DFT results

orthorhombic CeNi (Cmcm, no. 63) was studied in DFT (r2SCAN), where its local magnetic moment on Ce equals 0.73 μ_B and its local magnetic moment on Ni equals -0.06 μ_B.
rhombohedral ordered Na0.5Li0.5PbCl3 (R3, no. 146) was studied in r²SCAN with spin–orbit coupling, where its electronic band gap at the r2SCAN+SOC level equals 3.53 eV.
triclinic C4Cl4S3 (P-1, no. 2) (at 1.5 GPa) was studied in r²SCAN+D3(BJ), where its a equals 7.237 Å, its lattice parameter b equals 7.636 Å, its c-axis lattice parameter equals 8.469 Å, its density ρ equals 2.296 g/cc, its mean nearest-neighbour distance equals 1.654 Å and its minimum first-shell distance around Cl equals 1.687 Å.
Within DFT (r2SCAN), orthorhombic ordered Mg0.5Zn0.5As (Pca21, no. 29) is found to have a calculated band gap Eg of 0.67 eV.
triclinic C3H3N3S3 (P-1, no. 2) (at 2 GPa) was studied in r²SCAN+D3(BJ) (remark: without LO-TO splitting), where its highest optical phonon frequency at Γ equals 3319 cm-1.
VO2F (P1) was studied in DFT (r2SCAN), where its number of electrons in occupied 3d states per V atom equals 2.8, its centre of gravity of the occupied V 3d states with respect to the top of the valence band equals -3.49 eV, its number of electrons in occupied 2p states per O atom equals 4.6, its centre of gravity of the occupied O 2p states with respect to the top of the valence band equals -2.35 eV, its number of electrons in occupied 2p states per F atom equals 5.5 and its centre of gravity of the occupied F 2p states with respect to the top of the valence band equals -3.34 eV.
rhombohedral Cl6CsV (R-3, no. 148) was studied in PET-OMAD-S (machine-learned potential), where its shear modulus (VRH average) equals 5.48 GPa, its aggregate Young's modulus Y (VRH) equals 14.00 GPa, its elastic stiffness constant C11 equals 18.22 GPa, its elastic stiffness constant C12 equals 5.94 GPa, its elastic stiffness constant C13 equals 4.83 GPa and its elastic stiffness constant C33 equals 27.85 GPa.
Within r²SCAN+rVV10 with HSE06 band edges, a native Br interstitial (Br(i)) in CsNiCl3-type cesium cadmium bromide (in the growth that favours it most) is found to have an energy of formation for net charge +1 with the electron chemical potential at the VBM of 1.09 eV, an energy of formation for net charge 0 with the electron chemical potential at the VBM of 2.37 eV and an energy of formation for net charge -1 with the electron chemical potential at the VBM of 4.20 eV.
cubic AgMn2Se4 (Fd-3m, no. 227) was studied in DFT (r2SCAN), where its K0 equals 65 GPa.
Within DFT (r2SCAN), defect chalcopyrite mercury indium selenide is found to have an ordinary index of refraction no (E ⊥ c) of 2.787 and a nc of 2.751.
Within AMSET without the carriers' screening of phonons (r²SCAN's bands fitted to HSE06's, with spin-orbit coupling), cubic C4Si19 (P-43n, no. 218) (temperature: 900, bands: hse06, carriers: holes, doping: 19) is found to have an AMSET hole drift mobility at T = 900 K of 106 cm²/Vs, an AMSET-calculated p-type mobility at 900 K along the axis with the second-highest mobility of 106 cm²/Vs, a ratio of POP to total scattering rate for holes in the pristine crystal at T = 900 K of 83 %, an intrinsic hole–polar-phonon scattering rate at 900 K of 15.6 per ps, a hole mobility at p = 10¹⁹ cm⁻³ and 900 K (AMSET) of 49 cm²/Vs and an AMSET electrical conductivity at 900 K for a hole concentration of 10¹⁹ cm⁻³ of 79 S/cm.
Cd2InVAs4 (I-4) (-0.75% biaxial strain in the (001) plane) was studied in DFT (r2SCAN), where its strain energy Es equals 0.548 meV per atom and its half-trace of the in-plane stress tensor (compression negative) equals -0.439 GPa.
O3-NaCrO2 (R-3m) was studied in r²SCAN+U, where its hydrostatic pressure coefficient of the energy gap equals 11.9 meV/GPa, its calculated band-gap deformation potential dE_g/d ln V equals -1.61 eV, its calculated derivative of the smallest direct gap with respect to ln V equals -1.49 eV, its d(log moment)/d(log volume) equals 0.17 and its bulk modulus equals 135 GPa.
monoclinic Na2PaTe4Tl (P2/m, no. 10) was studied in r²SCAN+rVV10, where its E_hull equals 33 meV per atom, its atomisation energy per atom equals 3.61 eV atom⁻¹, its density ρ equals 6.22 g/cc and its formation energy per atom including spin-orbit coupling equals -0.917 eV atom⁻¹.
Within r²SCAN+rVV10, monoclinic AuBa3O (C2/m, no. 12) is found to have an interband ε2 at 3 eV of 2.2 and an interband ε2 at 5 eV of 4.5.
monoclinic GaGdO2 (P21, no. 4) was studied in DFT (r2SCAN), where its density ρ equals 7.22 g/cc, its E_hull (compound itself excluded from the hull) equals 75 meV per atom and its DOS at the Fermi level equals 0.06 per eV per atom.